Formula & Space group & Functional & Result \\
\hline
Ba2SrMoO6 & C2/m & r²SCAN & conventional cell volume 315.4 Å³; number of atoms in the cell 20; volume per atom 15.77 Å³ \\
rhombohedral Ta2Nb5Co6 & #166 & r²SCAN & conventional cell volume (hexagonal axes) 559.3 Å³; number of formula units Z 3 \\
triclinic C13H13F3N2O2 & #2 & r2SCAN+rVV10 & conventional cell volume (Z = 2) 606.5 Å³; volume per atom 9.190 Å³ \\
VNb3N4 & R-3m & PBEsol & conventional cell volume (hexagonal axes, Z = 3) 240.0 Å³; volume per atom 10.00 Å³ \\
trigonal TlAlGeO4 & #159 & HSE06 & conventional cell volume 226.1 Å³; number of atoms in the cell 14 \\
hexagonal BaPt5 & #191 & r2SCAN+rVV10 & conventional cell volume 114.6 Å³; number of atoms in the cell 6 \\
orthorhombic CdZn3Se4 & #25 & SevenNet-0 (machine-learned potential) & conventional cell volume (8 atoms) 200.8 Å³ \\
rhombohedral LiSr2Rh & #160 & r2SCAN+rVV10 & conventional cell volume (hexagonal axes, 12 atoms) 373.1 Å³ \\